DFT results

Within r2SCAN shifted to the HSE06 gap, Na2Al2As3 (space group P2_1/c) is found to have a refractive index at 589 nm (nearly perpendicular to the ab plane) of 3.04, a refractive index at 589 nm (at 6° from a) of 3.19 and a refractive index at 589 nm (along b) of 3.32.
Within r2SCAN+rVV10 shifted to the HSE06 gap, Hf(H2PO4)(PO4)·2H2O (space group P2_1) is found to have a refractive index at 589 nm (along b) of 1.56, a refractive index at 589 nm (nearly perpendicular to the ab plane) of 1.57 and a refractive index at 589 nm (at 8° from a) of 1.59.
Within r2SCAN+rVV10 shifted to the HSE06 gap, Na3LaY2Te6 (space group C2/m) is found to have a refractive index at 589 nm (perpendicular to the ab plane) of 2.73, a refractive index at 589 nm (along b) of 2.98 and a refractive index at 589 nm (along a) of 2.99.
InMo2O7F (space group P2/c) was studied in r2SCAN shifted to the HSE06 gap, where its refractive index at 589 nm (at 9° from a) equals 2.14, its refractive index at 589 nm (along b) equals 2.15 and its refractive index at 589 nm (nearly perpendicular to the ab plane) equals 2.18.